Simulation summary

[r2SCAN+D3(BJ)] C2H4FNO in P-1: cell volume (18 atoms) = 152.4 Å³
[SevenNet-l3i5 (machine-learned potential)] Pd1 Se1 Te1 in No. 156: cell volume (3 atoms) = 68.58 Å³, volume per atom = 22.86 Å³
[PET-OMAD-S (machine-learned potential)] Be1 Hg5 Se5 Te1 in No. 25: cell volume (Z = 1) = 329.9 Å³
[MACE-MPA-0+D3(BJ) (machine-learned potential)] SnZnO2 in P21/m: cell volume (8 atoms) = 115.8 Å³
[DFT (r2SCAN)] Hg12 Na1 in No. 204: cell volume (Z = 2) = 686.9 Å³
[DFT (r2SCAN)] N3 Nb1 V1 Zr1 in No. 164: cell volume (Z = 2) = 124.6 Å³
[PW91] Ge1 O6 Si2 in No. 21: cell volume (18 atoms) = 268.5 Å³
[DFT (r2SCAN)] S8 V5 in No. 12: cell volume (Z = 2) = 452.1 Å³